Computed values

[r2SCAN+rVV10] Cd5OS4 (space group I-4m2): magnetic moment = 0.00 μB/formula unit
[r2SCAN+rVV10] PbSrK2 (space group P63/mmc): magnetic moment = 0.00 μB/formula unit
[HSE] TiCs2Ge3O9 (space group P63/m): magnetic moment = 0.00 μB/formula unit
[HSE] Mo2IrO6 (space group P-3m1) (remark: not the ground state): magnetic moment = 3.89 μB/formula unit
[r2SCAN+rVV10] Sc2Mn2Se5 (space group P-1): magnetic moment = 0.00 μB/formula unit
[r²SCAN] MgCa2TeO6 (space group C2/m): magnetic moment = 0.00 μB/formula unit
[r2SCAN+U] V2Ti4O11 (space group P-1): magnetic moment = 0.00 μB/formula unit
[r²SCAN] AlBeLuC2 (space group P3m1): magnetic moment = 0.00 μB/formula unit
[r2SCAN+rVV10] Al4CdAs2Se4 (space group C222): magnetic moment = 0.00 μB/formula unit
[r2SCANh] ZnCdMg30O32 (space group P4/mmm): magnetic moment = 0.00 μB/formula unit
[r2SCAN+rVV10] CuK2Cl3F (space group Amm2): magnetic moment = 0.00 μB/formula unit
[HSE] EuCu (space group P63/mmc) (remark: another spin order may be lower): magnetic moment = 7.23 μB/formula unit
[HSE] Li3SbS4 (space group Pmn21): magnetic moment = 0.00 μB/formula unit
[r²SCAN] Ti2(CN2)3 (space group P6322): magnetic moment = 2.00 μB/formula unit
[r²SCAN] ZrScFe7 (space group Cm) (remark: another spin order may be lower): magnetic moment = 15.54 μB/formula unit
[r2SCAN+rVV10] Sn4Se3S (space group Pmn21): magnetic moment = 0.00 μB/formula unit
[r2SCAN+U] TiNiO3 (space group P1): magnetic moment = 1.5 μB/formula unit
[r²SCAN] CaSO4 (space group Cmcm): magnetic moment = 0.00 μB/formula unit
[GGA-PBEsol] Ni4ZrHfCo4 (space group Cmmm) (remark: another spin order may be lower): magnetic moment = 6.14 μB/formula unit
[r²SCAN] Mg3Ag2Cd3 (space group P-62m): magnetic moment = 0.00 μB/formula unit
[r2SCAN+rVV10] GaCdAgTe3 (space group Cc): magnetic moment = 0.00 μB/formula unit
[r2SCAN+rVV10] MgTi2O2(AsO4)2 (space group P21/c): magnetic moment = 0.00 μB/formula unit
[r²SCAN] Mn3Ge (space group I4/mmm) (remark: not the ground state; doubtful: it relaxed to a cell whose proportions differ from the given one's by over 8%): magnetic moment = 10.20 μB/formula unit
[r²SCAN] CsK2RhO2 (space group I4/mmm) (remark: another spin order may be lower): magnetic moment = 2.00 μB/formula unit